HSE06+D3 gives Ag₂CdSiSe₃S [Cm, no. 8] a calculated minimum vertical gap between the valence and conduction bands of 1.72 eV, a calculated band gap in the presence of spin-orbit coupling of 1.59 eV, a ρ of 5.46 g cm⁻³ and an energy above the convex hull of competing phases of 39 meV/atom.
DFT-HSE06 predicts that Na₃Fe₂SbO₆ [C2/m, no. 12] has a calculated minimum vertical gap between the valence and conduction bands of 2.29 eV and a calculated band gap in the presence of spin-orbit coupling of 2.24 eV.